Calculations on monoclinic Sb2AsS2 (C2/m) with r2SCAN+rVV10 with HSE06 band edges (remark: only lower bounds) yield an n-type pinning energy below the conduction band minimum of 0.12 eV. With r2SCAN with HSE06 band edges, we obtain for monoclinic CdSO4·H2O (P2_1/c) (remark: only lower bounds) an n-type pinning energy below the conduction band minimum of 1.44 eV.